{"compound": "monoclinic Ca2In3Ga2", "space_group": "C2/m", "method": "r2SCAN meta-GGA", "Ga 4p electron count per atom (filled states)": 2.6, "centroid of the occupied Ga 4p PDOS (EF = 0) [eV]": -2.71}
{"compound": "HgIn2Te3Se", "space_group": "P1", "method": "r2SCAN+rVV10", "Hg 5d electron count per atom (filled states)": 10, "normalized first moment of the occupied Hg 5d projected density of states about the VBM [eV]": -6.74, "In 5s electron count per atom (filled states)": 1.1, "normalized first moment of the occupied In 5s projected density of states about the VBM [eV]": -5.93, "In 5p electron count per atom (filled states)": 1.7, "Te 5s electron count per atom (filled states)": 1.8}
{"compound": "Sc5CoRh2", "space_group": "Pbam", "method": "r2SCAN meta-GGA", "Sc 3d electron count per atom (filled states)": 1.9, "centroid of the occupied Sc 3d PDOS (EF = 0) [eV]": -1.84, "Co 3d electron count per atom (filled states)": 7.9, "centroid of the occupied Co 3d PDOS (EF = 0) [eV]": -1.90, "Rh 4d electron count per atom (filled states)": 8.4, "centroid of the occupied Rh 4d PDOS (EF = 0) [eV]": -2.70}
{"compound": "trigonal Ac3PaP2N8", "space_group": "P-3m1", "method": "r2SCAN meta-GGA", "Ac 6d electron count per atom (filled states)": 1.2, "normalized first moment of the occupied Ac 6d projected density of states about the VBM [eV]": -2.77, "Ac 5f electron count per atom (filled states)": 0.4, "normalized first moment of the occupied Ac 5f projected density of states about the VBM [eV]": -2.24, "Pa 6d electron count per atom (filled states)": 1.9, "normalized first moment of the occupied Pa 6d projected density of states about the VBM [eV]": -4.21}